Simulation summary

| Formula | Symmetry | expt. | Functional | Result |
|---|---|---|---|---|
| SrMgS$_4$ | I422 | - | HSE06+D3 | volume 20 Å³ per atom |
| iron sesquioxide (Fe$_2$O$_3$) | Pmn2$_1$ | Fe2O3 (hematite, R-3c): density 5.2 g/cm³ (298 K) | r2SCAN+U | density 4.98 g/cm³; energy above competing phases 112 meV/atom |
| cubic barium plutonate | - | - | hybrid DFT (HSE06) | calculated band gap 3.5 eV |
| ZnSi(BO3)2 | R-3 | - | hybrid DFT (HSE06) | volume 8 Å³ per atom |